Zr3CBiN (P-3m1) | DFT (r2SCAN) | density of states at the Fermi level: 0.44 per eV per atom
FeSnIrO$_{6}$ (P$\bar{3}$1c, trigonal) | r2SCAN+U | density of states at the Fermi level: 0.25 per eV per atom
Ni2RhIr3 (C2/c) | DFT (r2SCAN) | density of states at the Fermi level: 1.08 per eV per atom
Nb$_{4}$Mn$_{3}$Ru (Pmmm, orthorhombic) | DFT (r2SCAN) | density of states at the Fermi level: 0.36 per eV per atom
LaSc$_{2}$Co$_{9}$ (R$\bar{3}$m, rhombohedral) | DFT (r2SCAN) | density of states at the Fermi level: 0.99 per eV per atom
AgMn4Se8 (F-43m) | DFT (r2SCAN) | density of states at the Fermi level: 0.40 per eV per atom
Ni$_{2}$Cu (I4/mmm, tetragonal) | DFT (r2SCAN) | density of states at the Fermi level: 0.68 per eV per atom
TaNb$_{5}$W$_{2}$ (I4/mmm, tetragonal) | DFT (r2SCAN) | density of states at the Fermi level: 1.07 per eV per atom
orthorhombic RuCrY₂O₇ (Imma) | r2SCAN+U | density of states at the Fermi level: 0.16 per eV per atom
Fe6GaAl (Cmmm) | DFT (r2SCAN) | density of states at the Fermi level: 0.40 per eV per atom
Mg$_{3}$Rh$_{2}$Cu$_{3}$ (Pmmm, orthorhombic) | DFT (r2SCAN) | density of states at the Fermi level: 0.26 per eV per atom
La$_{6}$Al$_{2}$Sn (Immm, orthorhombic) | DFT (r2SCAN) | density of states at the Fermi level: 0.89 per eV per atom